First-principles data

- Ca₂CuSi₂ [C2/m, No. 12]: DFT-r2SCAN Im ε_inter at ħω = 0.5 eV 13, Im ε_inter at ħω = 0.75 eV 8.6, Im ε_inter at ħω = 1 eV 7.4, Im ε_inter at ħω = 1.25 eV 10, Im ε_inter at ħω = 1.5 eV 13, Im ε_inter at ħω = 2 eV 13
- Sc₄In₅Al₂ [P2/m, No. 10]: DFT-r2SCAN ρ × λ (worst axis) 39.4 ×10⁻¹⁶ Ω m²
- K₈At₅Br₃ [R3̄m, No. 166], H interstitial: r2SCAN+rVV10 with HSE06 band edges number of unpaired spins in charge state +1 0.00, number of unpaired spins in charge state 0 1, number of unpaired spins in charge state -1 0.00
- La₃CoZn [P2₁/m, No. 11], (102̄)-oriented surface: DFT-r2SCAN workfunction 2.4 eV
- Sr2PdCu4Ge3 [P-4m2]: DFT-r2SCAN cell volume per atom 18 Å3/atom
- K₂MgGeSe₄ [I4̄2m, No. 121]: r2SCAN+rVV10 shifted to the HSE06 gap RI (long-wavelength limit) 2.23, ε∞ 4.98, optical constant n at 589 nm 2.35, long-wavelength refractive-index anisotropy 0.134, Δn(589 nm) 0.157, Vd 14
- TiTaNb₂ [Fm3̄m, No. 225]: DFT-PBEsol DOS near EF (about ±0.2 eV) 1.792 states/eV per atom, average Fermi velocity 4.181 10⁵ m/s, arithmetic mean of the Voigt and Reuss shear moduli 27.04 GPa, aggregate Young's modulus Y (VRH) 77.01 GPa, elastic tensor component C11 214.8 GPa, elastic tensor component C12 146.6 GPa
- NaWO₃ [Pm3̄m, No. 221]: r2SCAN+U bulk modulus under hydrostatic loading 206 GPa